Computed values

amorphous Hf0.1667Si0.1667O0.6667, Ir_{Hf}, site-averaged
functional: hybrid DFT (HSE06)
remark: this method failed its lab check; a learned potential made the glass
U_eff = E(q+1) + E(q−1) − 2E(q) at q = 0: 0.90 eV
U_eff = E(q+1) + E(q−1) − 2E(q) at q = -1: 1.59 eV
U_eff = E(q+1) + E(q−1) − 2E(q) at q = -2: 0.43 eV